r2SCAN+U run on RbFeScF6 (C2) finished: depth of the opposite-spin valence-band top below the VBM = 1.95 eV